Calculated properties

When orthorhombic La4Au3Li (Pmm2, no. 25) is calculated with SevenNet-0 (machine-learned potential), the unit cell volume is 227.0 Å³ and the number of formula units Z is 1. We ran r²SCAN on trigonal Hf2TeS3 (P3m1, no. 156) and found that its unit-cell volume is 307.9 Å³ and its number of formula units Z is 2. We ran LDA on orthorhombic Sc6InN7 (Immm, no. 71) and found that its cell volume V is 311.3 Å³ and its number of atoms in the cell is 28. When hexagonal ScBN2 (P-6m2, no. 187) is calculated with rev-vdW-DF2, the unit cell volume (Z = 1) is 56.77 Å³. When AgHfIrS4 (Ima2) is calculated with r2SCAN+rVV10, the volume of the unit cell (28 atoms) is 547.1 Å³. When SnTa2O6 (Pbcn) is calculated with HSE06, the unit cell volume (36 atoms) is 481.0 Å³. When orthorhombic TlBiO2(NO3)2 (I212121, no. 24) is calculated with r2SCAN+rVV10, the conventional cell volume is 568.3 Å³, the number of formula units Z is 4 and the volume per atom is 11.84 Å³. We ran r²SCAN on tetragonal ScV4C4H (I4/m, no. 87) and found that its cell volume (Z = 2) is 190.2 Å³ and its volume per atom is 9.510 Å³. When LiNiF4 (C2) is calculated with r2SCAN+U, the cell volume V is 374.0 Å³ and the number of atoms in the cell is 36. When monoclinic CoPtTi2Si4 (Pm, no. 6) is calculated with r²SCAN, the unit-cell volume is 113.3 Å³ and the number of atoms in the cell is 8. When trigonal AlMo2N5 (P3m1, no. 156) is calculated with r²SCAN, the volume of the conventional unit cell is 774.4 Å³ and the number of formula units Z is 10. When monoclinic ScSb3S6 (P21/m, no. 11) is calculated with r2SCAN+rVV10, the unit cell volume is 467.6 Å³, the number of formula units Z is 2 and the volume per atom is 23.38 Å³. We ran HSE06 on LaCu2InO4 (P-3m1) and found that its unit cell volume is 128.2 Å³, its number of atoms in the cell is 8 and its volume per atom is 16.02 Å³. When orthorhombic CSi5 (Cmc21, no. 36) is calculated with PBE, the volume of the unit cell (24 atoms) is 432.9 Å³. When trigonal BiAlSe2F4 (P3, no. 143) is calculated with r2SCAN+rVV10, the cell volume V (Z = 6) is 909.6 Å³. We ran r²SCAN on tetragonal Ta5Cr (P4/mmm, no. 123) and found that its volume of the unit cell is 101.7 Å³ and its number of formula units Z is 1.